Computed values

| compound | space group | case | functional | mean isomer shift against Ru metal [mm/s] |
|---|---|---|---|---|
| GaRu3Y4 | P4/mmm | 99Ru Mössbauer resonance | r²SCAN | -0.14 |